According to r2SCAN+rVV10, melt-quenched amorphous Hf–Ba–O (20.6 at.% Hf, 19 at.% Ba and 60.3 at.% O) (remark: a learned potential made the glass) has a vibrational entropy at 300 K of 3.14 k_B per atom and a zero-point energy per atom of 55.3 meV per atom.

At the r2SCAN+rVV10 level, amorphous Si54La40B6 oxynitride with 35% N (remark: a learned potential made the glass) shows a vibrational entropy at 300 K of 2.13 k_B per atom and a zero-point energy per atom of 87.2 meV per atom.

According to r2SCAN+rVV10, melt-quenched amorphous Hf–Ta–O (25.1 at.% Hf, 7.1 at.% Ta and 67.8 at.% O) (remark: a learned potential made the glass) has a vibrational entropy at 300 K of 2.45 k_B per atom and a zero-point energy per atom of 68.7 meV per atom.

According to r2SCAN+rVV10, amorphous Zr62Ti38 oxide (remark: a learned potential made the glass) has a vibrational entropy at 300 K of 2.15 k_B per atom and a zero-point energy per atom of 71.0 meV per atom.

According to r2SCAN+rVV10, melt-quenched amorphous Si–Mg–O (20.9 at.% Si, 18.6 at.% Mg and 60.5 at.% O) (remark: a learned potential made the glass) has a vibrational entropy at 300 K of 1.79 k_B per atom and a zero-point energy per atom of 92.3 meV per atom.

At the r2SCAN+rVV10 level, melt-quenched amorphous SiN:H (44.3 at.% Si, 49.5 at.% N and 6.2 at.% H, mass density 2.8 g cm⁻³) (remark: a learned potential made the glass) shows a vibrational entropy at 300 K of 1.25 k_B per atom and a zero-point energy per atom of 113 meV per atom.

At the r2SCAN+rVV10 level, melt-quenched amorphous Sn–Si–Zn–O (27.1 at.% Sn, 4.5 at.% Si, 2.7 at.% Zn and 65.8 at.% O) (remark: a learned potential made the glass) shows a vibrational entropy at 300 K of 2.31 k_B per atom and a zero-point energy per atom of 73.0 meV per atom.

According to r2SCAN+rVV10, melt-quenched amorphous Sn–Al–Zn–O (20.8 at.% Sn, 12.8 at.% Al, 2.9 at.% Zn and 63.6 at.% O) (remark: a learned potential made the glass) has a vibrational entropy at 300 K of 2.09 k_B per atom and a zero-point energy per atom of 75.4 meV per atom.

According to r2SCAN+rVV10, amorphous Zn59In41 oxide (remark: a learned potential made the glass) has a vibrational entropy at 300 K of 2.80 k_B per atom and a zero-point energy per atom of 58.0 meV per atom.

At the r2SCAN+rVV10 level, melt-quenched amorphous AsTeS (atomic ratio As:Te:S = 22:49:29) (remark: a learned potential made the glass) shows a vibrational entropy at 300 K of 5.22 k_B per atom and a zero-point energy per atom of 25.9 meV per atom.

According to r2SCAN+rVV10, amorphous Hf49Zr29Al22 oxide (remark: a learned potential made the glass) has a vibrational entropy at 300 K of 2.21 k_B per atom and a zero-point energy per atom of 72.4 meV per atom.

At the r2SCAN+rVV10 level, melt-quenched amorphous SiTeSe (atomic ratio Si:Te:Se = 21:27:52) (remark: a learned potential made the glass) shows a vibrational entropy at 300 K of 4.87 k_B per atom and a zero-point energy per atom of 31.6 meV per atom.

At the r²SCAN level, a-TiMoPd (atomic ratio Ti:Mo:Pd = 59:27:14) (remark: a learned potential made the glass) shows a vibrational entropy at 300 K of 4.02 k_B per atom and a zero-point energy per atom of 31.7 meV per atom.

At the r2SCAN+rVV10 level, melt-quenched amorphous Zn–In–Ge–Ga–O (27.4 at.% Zn, 7.5 at.% In, 6.6 at.% Ge, 2.6 at.% Ga and 55.8 at.% O) (remark: a learned potential made the glass) shows a vibrational entropy at 300 K of 2.68 k_B per atom and a zero-point energy per atom of 62.7 meV per atom.

At the r2SCAN+rVV10 level, amorphous Sb23Se51S26 (remark: a learned potential made the glass) shows a vibrational entropy at 300 K of 5.04 k_B per atom and a zero-point energy per atom of 27.1 meV per atom.

At the r2SCAN+rVV10 level, melt-quenched amorphous SiS (atomic ratio Si:S = 29:71) (remark: a learned potential made the glass) shows a vibrational entropy at 300 K of 3.19 k_B per atom and a zero-point energy per atom of 54.7 meV per atom.

At the r2SCAN+rVV10 level, melt-quenched amorphous Ta–Ga–Ba–O (21.6 at.% Ta, 6.1 at.% Ga, 4.5 at.% Ba and 67.7 at.% O) (remark: a learned potential made the glass) shows a vibrational entropy at 300 K of 2.57 k_B per atom and a zero-point energy per atom of 69.4 meV per atom.

At the r2SCAN+rVV10 level, melt-quenched amorphous GeTeSe (atomic ratio Ge:Te:Se = 49:32:19) (remark: a learned potential made the glass) shows a vibrational entropy at 300 K of 5.22 k_B per atom and a zero-point energy per atom of 23.0 meV per atom.

According to r2SCAN+rVV10, melt-quenched amorphous GeSiSe (atomic ratio Ge:Si:Se = 50:14:36) (remark: a learned potential made the glass) has a vibrational entropy at 300 K of 4.25 k_B per atom and a zero-point energy per atom of 33.2 meV per atom.

At the r2SCAN+rVV10 level, melt-quenched amorphous Zn–In–Si–Mg–O (20.2 at.% Zn, 11.4 at.% In, 6.6 at.% Si, 5.7 at.% Mg and 56.1 at.% O) (remark: a learned potential made the glass) shows a vibrational entropy at 300 K of 2.50 k_B per atom and a zero-point energy per atom of 68.5 meV per atom.

At the r2SCAN+rVV10 level, melt-quenched amorphous SiAsSe (atomic ratio Si:As:Se = 25:5:70) (remark: a learned potential made the glass) shows a vibrational entropy at 300 K of 4.41 k_B per atom and a zero-point energy per atom of 36.5 meV per atom.

At the r2SCAN+rVV10 level, melt-quenched amorphous Nb–Si–O (26.8 at.% Nb, 2 at.% Si and 71.1 at.% O) (remark: a learned potential made the glass) shows a vibrational entropy at 300 K of 2.32 k_B per atom and a zero-point energy per atom of 73.5 meV per atom.

According to r2SCAN+rVV10, amorphous Ga12Te88 (remark: a learned potential made the glass) has a vibrational entropy at 300 K of 5.98 k_B per atom and a zero-point energy per atom of 17.8 meV per atom.

According to r2SCAN+rVV10, melt-quenched amorphous Si–Al–O–N (24.9 at.% Si, 15.3 at.% Al, 34.1 at.% O and 25.7 at.% N) (remark: a learned potential made the glass) has a vibrational entropy at 300 K of 1.44 k_B per atom and a zero-point energy per atom of 103 meV per atom.

At the r²SCAN level, a-Co₄P (remark: a learned potential made the glass) shows a vibrational entropy at 300 K of 3.33 k_B per atom and a zero-point energy per atom of 41.1 meV per atom.

At the r2SCAN+rVV10 level, melt-quenched amorphous Al–Y–O (26.4 at.% Al, 13.6 at.% Y and 60 at.% O) (remark: a learned potential made the glass) shows a vibrational entropy at 300 K of 1.96 k_B per atom and a zero-point energy per atom of 80.3 meV per atom.

At the r2SCAN+rVV10 level, melt-quenched amorphous GeTeSe (atomic ratio Ge:Te:Se = 15:46:39) (remark: a learned potential made the glass) shows a vibrational entropy at 300 K of 5.54 k_B per atom and a zero-point energy per atom of 22.3 meV per atom.

At the r2SCAN+rVV10 level, melt-quenched amorphous GeTeSe (atomic ratio Ge:Te:Se = 13:37:50) (remark: a learned potential made the glass) shows a vibrational entropy at 300 K of 5.46 k_B per atom and a zero-point energy per atom of 22.8 meV per atom.

According to r2SCAN+rVV10, amorphous Hf50Ta50 oxide (remark: a learned potential made the glass) has a vibrational entropy at 300 K of 2.42 k_B per atom and a zero-point energy per atom of 70.4 meV per atom.

At the r2SCAN+rVV10 level, amorphous As35Ge15Se50 (remark: a learned potential made the glass) shows a vibrational entropy at 300 K of 4.79 k_B per atom and a zero-point energy per atom of 28.0 meV per atom.

According to r2SCAN+rVV10, melt-quenched amorphous SiB₀.₁₂₇N₀.₁₃₉ (mass density 2.330 g cm⁻³) (remark: a learned potential made the glass) has a vibrational entropy at 300 K of 2.16 k_B per atom and a zero-point energy per atom of 71.2 meV per atom.

According to r²SCAN, a-ZrCaBP (atomic ratio Zr:Ca:B:P = 69:19:7:5) (remark: a learned potential made the glass; the alloy has partly unmixed) has a vibrational entropy at 300 K of 4.45 k_B per atom and a zero-point energy per atom of 29.1 meV per atom.